Compound & Symmetry & Functional & Remark & B/G ratio & Speed of longitudinal sound waves [km s⁻¹] & Sound velocity v_T (shear mode) [km s⁻¹] & Debye sound velocity v_D [km s⁻¹] & Debye temperature T_D [K] & Minimal lattice thermal conductivity (k_min) [W/mK] & experiment \\
\hline
Ti3MnN & Cmcm & r²SCAN & metallic, and in good metals electrons carry most of the heat & 1.82 & 6.67 & 3.75 & 4.17 & 520 & 1.4 & - \\
Er₆NiI₁₀ & P1̄, no. 2 & r²SCAN+rVV10 & - & 1.43 & 2.65 & 1.59 & 1.76 & 160 & 0.30 & - \\
TaV₄Mn₅ & P4/mmm, no. 123 & r²SCAN & metallic, and in good metals electrons carry most of the heat & 1.41 & 5.07 & 3.07 & 3.39 & 422 & 1.1 & - \\
γ-MnS & P63mc & r²SCAN & - & 3.41 & 4.97 & 2.28 & 2.57 & 276 & 0.69 & MnS (Fm-3m): Debye temperature 318 K (diffraction, neutral-atom scattering factors, X-ray Debye-Waller factors) \\
AlTaO₄ & I4₁md, no. 109 & r²SCAN & - & 1.84 & 7.50 & 4.21 & 4.68 & 641 & 1.9 & - \\
BaAuIn₂Al & I4mm, no. 107 & r²SCAN & metallic, and in good metals electrons carry most of the heat & 1.89 & 3.58 & 1.99 & 2.22 & 223 & 0.48 & - \\
Fe₅Ni₂Pt & I4/mmm, no. 139 & r²SCAN & metallic, and in good metals electrons carry most of the heat & 5.14 & 4.88 & 1.92 & 2.18 & 282 & 0.92 & - \\
Hf₃Cu₄Zn₂ & C2/m, no. 12 & r²SCAN & metallic, and in good metals electrons carry most of the heat & 3.22 & 3.87 & 1.81 & 2.04 & 245 & 0.68 & - \\
Ag2ScAlSe4 & Pmn21 & r²SCAN+rVV10 & - & 4.88 & 3.50 & 1.41 & 1.59 & 161 & 0.40 & - \\
Fe₁₃Ge₂ & P1̄, no. 2 & r²SCAN & metallic, and in good metals electrons carry most of the heat & 2.11 & 5.68 & 3.06 & 3.41 & 445 & 1.3 & - \\
URuB4 & Cmmm & r²SCAN & metallic, and in good metals electrons carry most of the heat & 1.26 & 6.87 & 4.27 & 4.71 & 646 & 1.8 & - \\
Zn7Ga2 & P-31m & r²SCAN & metallic, and in good metals electrons carry most of the heat & 6.79 & 3.60 & 1.26 & 1.44 & 173 & 0.56 & - \\